tetragonal SrSnO3 [I4/mcm]
functional: r²SCAN+rVV10
cell volume V (20 atoms): 262.6 Å³
volume per atom: 13.13 Å³

InGa2As3 [Cm]
functional: DFT-LDA
volume of the unit cell (Z = 2): 286.9 Å³